Al3PtLa (No. 107) / rev-vdW-DF2 / unit cell volume (10 atoms) 203.4 Å³